Be2TeSe [I-42d], Se vacancy, in the growth that favours it most; r²SCAN with HSE06 band edges; formation energy with Fermi level in mid gap: 3.33 eV
(NH4)2MnCl6 [No. 87]; HSE06; calculated band gap: 1.90 eV
Y3N2S [P-3m1]; r2SCAN; interband ε2 (0.5 eV): 0.01; interband ε2 (0.75 eV): 5.8; interband ε2 (1 eV): 24; interband ε2 (1.25 eV): 9.2; interband ε2 (1.5 eV): 3.9; interband ε2 (2 eV): 1.8
SrSn3Se4 [No. 6]; HSE06+SOC; undoped Seebeck coefficient (best conducting, 600 K): 64 μV/K; undoped Seebeck coefficient (best conducting, 900 K): 33 μV/K; undoped Seebeck coefficient (second, 600 K): 82 μV/K; undoped Seebeck coefficient (third, 600 K): -715 μV/K; undoped Seebeck coefficient (third, 900 K): -490 μV/K
AgPbUS4 [No. 74]; r²SCAN+rVV10; calculated least direct gap: 0.42 eV; calculated band gap with spin-orbit coupling: 0.23 eV
Zn6InGa8 [R-3]; r2SCAN; width of hyperbolic range: 0.00 eV; mean interband ε2 from 800 to 2500 nm: 107
Na2BeSiO4 [P21/c]; r2SCAN; electron density of states mass: 0.49 m_e; effective density of conduction states at 300 K: 8.6e+18 per cm³; distance to the next conduction band: 1.54 eV; hole mass: 7.1 m_e; hole density of states mass: 9.3 m_e; effective density of valence states at 300 K: 7.2e+20 per cm³
CuSnIrS4 [No. 74]; r2SCAN; mean phonon frequency (Cu): 109 cm-1; mean phonon frequency (Sn): 148 cm-1; mean phonon frequency (Ir): 154 cm-1; mean phonon frequency (S): 298 cm-1
In2AlP2As [No. 156]; LDA; calculated band gap: 0.56 eV
YBiO3 [Pnma]; r2SCAN; shear modulus: 57.6 GPa; Young's modulus: 149 GPa; Poisson ratio: 0.30; density: 7.63 g/cm³; hydrostatic bulk modulus: 122 GPa; universal anisotropy index: 0.13
YAgO [No. 64]; HSE06; calculated band gap: 0.00 eV
LiNbO2 [P63/mmc], at 600 K; r2SCAN; median speed (heat carriers along the best direction): 3.8 km/s; median lifetime (heat carriers along the best direction): 1.8 ps
Zr5CoAu2 [No. 55]; r2SCAN; calculated band gap: 0.00 eV
Na2BaPuCl8 [No. 10]; r²SCAN+rVV10; magnetisation: 0.15 T
YHBrI [P63mc], +1% uniaxial strain along [0001]; HSE06+D3; volume: 25.1 Å³ per atom
YPtAl11 [No. 12]; r2SCAN; electrons per atom (filled shells, Y 4d): 2.2; band centre from the Fermi level (filled shells, Y 4d): -2.64 eV; electrons per atom (filled shells, Pt 5d): 9.0; band centre from the Fermi level (filled shells, Pt 5d): -5.00 eV; electrons per atom (filled shells, Al 3p): 2.1; band centre from the Fermi level (filled shells, Al 3p): -4.51 eV
MgSiAsP [No. 9]; r2SCAN; rms displacement at 298 K (As, a): 0.089 Å; rms displacement at 298 K (As, b): 0.088 Å; rms displacement at 298 K (As, c): 0.102 Å; rms displacement at 298 K (P, a): 0.088 Å; rms displacement at 298 K (P, b): 0.088 Å; rms displacement at 298 K (P, c): 0.087 Å
Na3CrO4 [No. 111]; r2SCAN; volume: 14.4 Å³ per atom
cubic Li2S(110) on ferroelectric orthorhombic HfO2(110); r²SCAN+rVV10 with HSE06 band edges; valence offset (film less substrate): 1.25 eV; conduction offset (film less substrate): -0.47 eV
Ti5P2 [No. 15]; r2SCAN; reflectance (450 nm): 53 %; reflectance (550 nm): 56 %; reflectance (633 nm): 57 %; reflectance (650 nm): 57 %
ordered Ga0.5Al0.5As [No. 8], neutral As on the Ga site (As_Ga), 40-atom cell, from the pure elements; optB86b-vdW (remark: doubtful: it includes the strain energy of another functional's geometry); formation energy: 0.43 eV
FeP3 [No. 2]; r2SCAN; distance to the next valence band: 0.11 eV
WSb3(PO4)6 [No. 146]; r²SCAN+U; energy above hull: 45 meV/atom; density: 3.86 g/cm³
Y3MgN [No. 47]; r2SCAN; field gradient Vzz (Mg): 1.54 ×10²¹ V/m²; field gradient's asymmetry (Mg): 0.21; quadrupole coupling size (Mg): 7.43 MHz; highest NQR line (Mg): 2.21 MHz; field gradient Vzz (N): -1.32 ×10²¹ V/m²; field gradient's asymmetry (N): 0.25
chalcopyrite CdSiSb2, (110) face; r²SCAN+rVV10; surface ionization energy: 4.93 eV
HgCdTe2 [I-42d]; r2SCAN; formation energy: -0.38 eV per atom
PbCo2(HPO4)(PO4)(OH)·H2O [No. 11]; r²SCAN+U; calculated least direct gap: 3.58 eV; calculated band gap with spin-orbit coupling: 3.55 eV
Sb2Po2Se [R-3m], start: HSE06; G0W0 from HSE06 with spin-orbit coupling; margin of the class by G0W0: 0.62 eV; inversion energy by G0W0 (negative if inverted): -0.90 eV; lasting inversion energy by G0W0: -0.62 eV
Pbca HfO2(010) on P-31m CaSb2O6(10-12), fit 2; r²SCAN+rVV10; work of separation: 1.86 J/m²; shortest distance across: 1.92 Å; interface dipole: -0.388 eV
MnCr2S4 [C2/m], at 600 K; r2SCAN; frequency below which heat is carried (50%): 77 cm-1; frequency below which heat is carried (90%): 189 cm-1
TiZrTa2Ge2 [No. 107]; r²SCAN+SOC; formation energy: -0.60 eV per atom
La2AuSi [No. 11]; r2SCAN; interband ε2 (0.5 eV): 34; interband ε2 (0.75 eV): 22; interband ε2 (1 eV): 26; interband ε2 (1.25 eV): 21; interband ε2 (1.5 eV): 20; interband ε2 (2 eV): 18